Simulation summary

When SeOH2 (Pca21) (P = 3 GPa) is calculated with PBEsol+D3, the calculated E_g is 2.01 eV. When PbHgF6 (R-3) is calculated with HSE06, the calculated E_g^dir is 3.08 eV, the calculated electronic band gap E_g with SOC included is 2.97 eV and the calculated lowest direct bandgap including spin-orbit interaction is 2.97 eV. We ran r2SCAN on the MgTiIrAl(100) surface (F-43m) (a half-occupied layer of TiAl termination above MgIr, from the bulk band edges) and found that its surface EA is 2.78 eV. When electrons in AgNbTeO6 (P-31c) is calculated with HSE06 + SOC, the Seebeck coefficient at 300 K and a carrier concentration of 1e+18 cm⁻³ is -515 uV/K, the Seebeck coefficient at 300 K and a carrier concentration of 1e+19 cm⁻³ is -320 uV/K, the Seebeck coefficient at 300 K and a carrier concentration of 1e+20 cm⁻³ is -149 uV/K and the Seebeck coefficient at 300 K and a carrier concentration of 1e+21 cm⁻³ is -30 uV/K. We ran r2SCAN on AgInP2O7 (silver indium pyrophosphate) (P21/c) and found that its elastic stiffness constant C44 is 59.8 GPa, its elastic stiffness constant C55 is 27.3 GPa, its elastic stiffness constant C66 is 37.6 GPa, its elastic stiffness constant C15 is -0.7 GPa, its elastic stiffness constant C25 is -9.8 GPa and its elastic stiffness constant C35 is -0.7 GPa. When Mg2Au3Zn2 (Cmmm) is calculated with r2SCAN, the small-sphere absorption in water over the 400–700 nm range is 11 μm²/μm³ and the small-sphere absorption in water over the 700–1350 nm range is 2.4 μm²/μm³. We ran r2SCAN on Fe3ZnC (R-3m) and found that its ρ_calc is 7.18 g/cc, its signed distance to the hull of all other phases (positive above) is 97 meV/atom, its cohesion energy is 4.53 eV/atom and its electronic density of states at the Fermi level N(E_F) is 0.34 per eV per atom. We ran PET-OMat-S (machine-learned potential) on KNaZn2Sb2 (P-3m1) and found that its lowest ω_opt(Γ) (< 0 if imaginary) is 38.07 cm-1. We ran r2SCAN on MgGeN2 (magnesium germanium nitride) (I-42d) (temperature: 300) and found that its lattice contribution to the thermal conductivity at 300 K, maximized over direction (Boltzmann equation, r2SCAN functional) is 70.86 W m⁻¹ K⁻¹, its average lattice thermal conductivity κ_L at 300 K without isotope scattering (Boltzmann transport equation, r2SCAN) is 75.28 W m⁻¹ K⁻¹, its four-phonon scattering fraction for heat-carrying modes at 300 K from the Boltzmann transport equation with r2SCAN is 1.8 %, its phonon MFP at 50% of cumulative κ_L at 300 K from the Boltzmann transport equation with r2SCAN is 188.1 nm, its r2SCAN phonon thermal conductivity in the a direction at 300 K from Boltzmann transport theory is 65.56 W m⁻¹ K⁻¹ and its r2SCAN lattice thermal conductivity κ_L in the b direction at 300 K from the phonon Boltzmann equation is 65.56 W m⁻¹ K⁻¹. When Ge2Se3S (Cm) is calculated with r2SCAN+rVV10, the energy above the ground-state hull is 43 meV/atom, the cohesion energy is 3.50 eV/atom and the ρ_calc is 4.05 g/cc. When Li2TaNbO6 (P4mm) is calculated with r2SCAN (remark: signs depend on the cell's orientation), the piezoelectric coefficient d15 is 32.5 pC/N, the piezoelectric coefficient d31 is -4.2 pC/N and the piezoelectric coefficient d33 is 22.8 pC/N. When Ti3Te2Se (R32) (with the lattice vectors of Zr3Te2Se) is calculated with optB88-vdW, the lowest ω_opt(Γ) (< 0 if imaginary) is 37.67 cm-1. When interstitial H in CuMg2InTe4 (I-42m) is calculated with r2SCAN, against HSE06's band edges, the donor ionisation energy (E_C − E_D) is 0.77 eV, the energy of the defect's acceptor level (E_VBM = 0) is 0.99 eV, the deepest defect energy level (above the VBM or below the CBM, whichever is closer) is 0.77 eV and the ΔE_form(H_i, q = +1, E_F = E_VBM) for a H2 gas reservoir is 0.86 eV. We ran r2SCAN on Ca2AgBiS4 (Fmm2) and found that its elastic stiffness constant C44 is 21.9 GPa, its elastic stiffness constant C55 is 34.7 GPa and its elastic stiffness constant C66 is 23.5 GPa. When CsPdPS4 (I4/mcm) is calculated with r2SCAN+rVV10, the mean Cs Bader volume is 37.6 Å3, the mean Pd Bader volume is 23.9 Å3, the mean P Bader volume is 10.7 Å3 and the mean S Bader volume is 31.9 Å3. We ran SCAN0 on H2MgF4 (C2/m) and found that its calculated E_g is 10.03 eV.